DFT results

MgCaSe₂ (Cmcm, orthorhombic) / SevenNet-0+D3(BJ) (machine-learned potential) / volume 24.7 Å³/atom
AgCd2AlTe4 (I-42m), (101) surface, ending in half a plane of Ag over Te, from the bulk band edges / DFT-HSE06 / surface electron affinity 3.84 eV
Ca(HF₂)₂ (calcium hydrogen difluoride) (Fddd, orthorhombic), electron transport / r2SCAN + SOC / Seebeck coefficient at 300 K (doping 1e+18 per cm³) -423 μV/K / Seebeck coefficient at 300 K (doping 1e+19 per cm³) -231 μV/K / Seebeck coefficient at 300 K (doping 1e+20 per cm³) -78 μV/K
Pt₃Rh₃B₂ (Cmcm, orthorhombic) / DFT-r2SCAN / computed band gap 0.00 eV